First-principles data

We ran AFQMC on the volume (against r2SCAN+rVV10) on cubic sodium selenoantimonate in I-43m and found that its correction by AFQMC to the volume is 0.6 %. We ran AFQMC on the volume (against r2SCAN) on CaGeN2 in I-42d and found that its correction by AFQMC to the volume is 0.3 %. We ran AFQMC on the volume (against r2SCAN) on CdAl2GeN4 in Pmn21 and found that its correction by AFQMC to the volume is 0.5 %.